Simulation summary

SrScO2 in Fd-3m | r2SCAN | conventional cell volume: 861.4 Å³ | number of formula units Z: 16 | volume per atom: 13.46 Å³
ZrSiO4 in P2 | MACE-MPA-0+D3(BJ) (machine-learned potential) | conventional cell volume (Z = 3): 300.0 Å³ | volume per atom: 16.67 Å³
Rb5AgC2O6F2 in Pm | PBEsol | conventional cell volume: 290.8 Å³ | number of formula units Z: 1
CaCu2In2S5 in P1 | PBEsol | conventional cell volume: 445.5 Å³ | number of formula units Z: 2
Zn3Al3Sb2AsSe3 in Cm | r2SCAN+D3(BJ)-ATM | conventional cell volume (Z = 2): 593.2 Å³
LaCeB8C4 in I4/mmm | LDA | conventional cell volume: 251.4 Å³ | number of formula units Z: 2 | volume per atom: 8.977 Å³
Hg2Ga2O5 in R3m | LDA | conventional cell volume (hexagonal axes, 27 atoms): 337.6 Å³
Si3CO8 in Cmmm | PBEsol | conventional cell volume: 181.8 Å³ | number of formula units Z: 2
Cd5Se2Te3 in I-4m2 | RPBE | conventional cell volume (20 atoms): 704.6 Å³
Mg6HgH12 in R-3 | r2SCAN | conventional cell volume (hexagonal axes): 683.4 Å³ | number of atoms in the cell: 57
BiInS2 in P63/mmc | r2SCAN+rVV10 | conventional cell volume (8 atoms): 202.9 Å³
Sc2HfPt2 in P-3m1 | PET-MAD-S 1.6 (machine-learned potential) | conventional cell volume: 101.8 Å³ | number of formula units Z: 1
CsSr2O6I in R3 | BLYP+D3(BJ) | conventional cell volume (hexagonal axes, 30 atoms): 553.8 Å³
wurtzite GaN in P63mc | GFN1-xTB (tight binding) | conventional cell volume (4 atoms): 51.84 Å³
VMn2 in Fd-3m | MACE-MPA-0 (machine-learned potential) | conventional cell volume (Z = 8): 282.0 Å³
Co3Ni3Pt2 in Pmmm | PBEsol | conventional cell volume (Z = 1): 93.68 Å³